Computed values

* Y3P2 (space group R-3m): PBEsol unit cell volume (hexagonal axes) 379.8 Å³, number of formula units Z 3
* YFeOSe2 (space group C2/m): PBEsol cell volume V (20 atoms) 317.6 Å³
* Co2Pd2Ni3 (space group R3m): r2SCAN unit cell volume (hexagonal axes) 253.5 Å³, number of formula units Z 3
* EuPtGe (space group P213): PBEsol unit cell volume 270.3 Å³, number of atoms in the cell 12